DFT results

DFT (r2SCAN) predicts that Hf₄TiN₅ (I4/m) has a volume of the conventional unit cell of 225.2 Å³ and a number of atoms in the cell of 20.
r2SCAN+rVV10 gives C₁₆H₃₂N₄O₈S₂ (P1̄) a volume of the conventional unit cell (62 atoms) of 528.9 Å³.
DFT (r2SCAN) predicts that Ca₃Al₃Sn₂SbO₁₄ (P321) has a volume of the conventional unit cell of 296.0 Å³ and a number of formula units Z of 1.
DFT (r2SCAN) predicts that PbCu₂ (I4/mmm) has a volume of the conventional unit cell of 104.2 Å³, a number of atoms in the cell of 6 and a volume per atom of 17.36 Å³.
DFT (r2SCAN) predicts that LiHf₃O₆ (Cm) has a volume of the conventional unit cell of 242.0 Å³ and a number of atoms in the cell of 20.
MS2 gives wurtzite cadmium selenide a volume of the conventional unit cell (Z = 2) of 114.0 Å³.
optB86b-vdW gives Sn₂Sb₂PoTe₄ (P3̄m1) a volume of the conventional unit cell of 295.0 Å³, a number of atoms in the cell of 9 and a volume per atom of 32.78 Å³.
DFT (r2SCAN) gives Mg₁₁CdSb₆N₁₈ (P1) a volume of the conventional unit cell (Z = 1) of 492.8 Å³.